DFT results

[r2SCAN] tetragonal Rh₂CoSb: electronic DOS at the Fermi energy = 0.30 per eV per atom
[r2SCAN] Ge1 Mg2 Rh1 Si1 (space group C2/m): electronic DOS at the Fermi energy = 0.26 per eV per atom
[r2SCAN] Hf2NbGa (space group P4/mmm): electronic DOS at the Fermi energy = 0.94 per eV per atom
[r2SCAN] Zr2V2Ru (space group I4/mmm): electronic DOS at the Fermi energy = 0.66 per eV per atom
[r2SCAN] Nb2 Rh5 V1 (space group Pbam): electronic DOS at the Fermi energy = 0.50 per eV per atom
[r2SCAN] Mg24 Sc5 (space group I4̄3m): electronic DOS at the Fermi energy = 0.60 per eV per atom
[r2SCAN] As2 La1 Pd1 Rh1 (space group P4/nmm): electronic DOS at the Fermi energy = 0.39 per eV per atom
[r2SCAN] Au8 Ga2 Sc1 (space group P1̄): electronic DOS at the Fermi energy = 0.29 per eV per atom
[r2SCAN+rVV10] Bi1 Pt1 Te1 (space group P3m1): electronic DOS at the Fermi energy = 0.46 per eV per atom
[r2SCAN] VPd2Cu2 (space group C2/m): electronic DOS at the Fermi energy = 0.39 per eV per atom
[r2SCAN] NpCuPO (space group P4/nmm): electronic DOS at the Fermi energy = 0.066 per eV per atom
[r2SCAN] LiEu2H4 (space group I4/mmm): electronic DOS at the Fermi energy = 0.50 per eV per atom
[r2SCAN] Rh12 Si5 (space group I4/m): electronic DOS at the Fermi energy = 0.83 per eV per atom
[r2SCAN] FeSn2 (space group I4/mcm): electronic DOS at the Fermi energy = 0.18 per eV per atom
[r2SCAN] Al2 Ga9 Y3 (space group Immm): electronic DOS at the Fermi energy = 0.24 per eV per atom
[r2SCAN] Cu1 Ni1 Zr1 (space group Cmcm): electronic DOS at the Fermi energy = 0.53 per eV per atom
[r2SCAN] Gd1 Ge2 Ni1 (space group Cmcm): electronic DOS at the Fermi energy = 0.40 per eV per atom
[r2SCAN] Sc1 Sn2 Y3 (space group Ibam): electronic DOS at the Fermi energy = 0.62 per eV per atom
[r2SCAN] Al3 Ga1 Pd4 (space group R3̄m): electronic DOS at the Fermi energy = 0.30 per eV per atom
[r2SCAN] Ir6 Mn1 V1 (space group P4/mmm): electronic DOS at the Fermi energy = 0.74 per eV per atom
[r2SCAN] Ge3 Sm2 Zn6 (space group P6̄2m): electronic DOS at the Fermi energy = 0.13 per eV per atom
[r2SCAN] RhPdP (space group F-43m): electronic DOS at the Fermi energy = 0.54 per eV per atom
[r2SCAN] Mg2 Pd1 Pt3 Si4 (space group P4̄m2): electronic DOS at the Fermi energy = 0.43 per eV per atom
[r2SCAN+rVV10] Pt1 Ta2 Te7 (space group C2/m): electronic DOS at the Fermi energy = 0.15 per eV per atom